Hf5Al in Cmmm, No. 65 was studied in r2SCAN, where its real part of the dielectric function at 633 nm equals -6.3 and its imaginary permittivity ε″ at 633 nm equals 22.
Rh5Ga2P in Pbam was studied in r2SCAN, where its real part of the dielectric function at 633 nm equals 2.1 and its imaginary permittivity ε″ at 633 nm equals 26.